DFT results

| Compound | Symmetry | Theory | Remark | Result |
|---|---|---|---|---|
| Ti₃CN₂ | P3̄m1, No. 164 | r2SCAN | - | unit cell volume 58.14 Å³; number of formula units Z 1 |
| HfGeO4 | I41/a | LDA | - | unit cell volume 241.0 Å³; number of formula units Z 4; volume per atom 10.04 Å³ |
| TiZnTe₄ | P2/m, No. 10 | rVV10 | - | unit cell volume 176.6 Å³; number of formula units Z 1 |
| SnPtSSe₃ | P3m1, No. 156 | LDA | doubtful: it relaxed to a cell whose proportions differ from the given one's by over 8% | unit cell volume (6 atoms) 128.5 Å³ |
| MgTl₂S₄ | R3̄m, No. 166 | rVV10 | - | unit cell volume (hexagonal axes) 536.8 Å³; number of atoms in the cell 21 |
| La2Pd3Ge5 | Ibam | r2SCAN | - | unit cell volume (Z = 4) 782.8 Å³ |
| Ba₃SiS₄O | R3m, No. 160 | r²SCAN+SOC | - | unit cell volume (hexagonal axes) 757.7 Å³; number of atoms in the cell 27 |
| Mg6Ga2O9 | P-31m | HSE06 | - | unit cell volume (17 atoms) 163.2 Å³ |
| FeCo₂Ni | I4̄m2, No. 119 | PBEsol | - | unit cell volume 84.55 Å³; number of formula units Z 2; volume per atom 10.57 Å³ |
| AlSn2Se5F | C2/m | r²SCAN+rVV10 | - | unit cell volume 3541 Å³; number of formula units Z 16; volume per atom 24.59 Å³ |
| V2Sb(PO4)3 | C2/c | r²SCAN+U | - | unit cell volume (72 atoms) 927.4 Å³ |
| NaCuMgTe2 | P-4m2 | PBEsol | - | unit cell volume 135.7 Å³; number of atoms in the cell 5; volume per atom 27.14 Å³ |
| Zn₃InPAs₂ | P6̄m2, No. 187 | r2SCAN | - | unit cell volume 145.4 Å³; number of atoms in the cell 7; volume per atom 20.77 Å³ |
| Co₂NiPt₃ | P3̄m1, No. 164 | EAM (force field) | - | unit cell volume (6 atoms) 74.37 Å³; volume per atom 12.39 Å³ |
| Ca₃Pd₂ | R3̄, No. 148 | r2SCAN | - | unit cell volume (hexagonal axes) 1164 Å³; number of atoms in the cell 45 |
| NiAuIn₄ | P4/mmm, No. 123 | OFR2 | - | unit cell volume 126.6 Å³; number of formula units Z 1 |
| Cs₂Fe₄Se₃S | Amm2, No. 38 | GAM | - | unit cell volume (20 atoms) 438.0 Å³ |
| cubic perovskite SrSiO₃ | - | PET-OMat-S (machine-learned potential) | - | unit cell volume 50.43 Å³; number of formula units Z 1 |
| AlInSe₂ | Cm, No. 8 | r²SCAN+SOC | - | unit cell volume 186.9 Å³; number of formula units Z 2 |
| ScInSe₂O₈ | P3̄m1, No. 164 | PBEsol | - | unit cell volume 203.7 Å³; number of formula units Z 1 |
| Lu2Al2C3 | R-3m | r²SCAN+D3 | - | unit cell volume (hexagonal axes, Z = 3) 271.1 Å³ |
| L12 Ni3Fe | Pm-3m | PW91 | - | unit cell volume 44.56 Å³; number of formula units Z 1; volume per atom 11.14 Å³ |
| YLuF₂Cl₄ | C2, No. 5 | r²SCAN-L | - | unit cell volume 317.6 Å³; number of formula units Z 2 |
| Si₂Te₃ | P3̄1m, No. 162 | r²SCAN+rVV10 | - | unit cell volume 283.3 Å³; number of atoms in the cell 10 |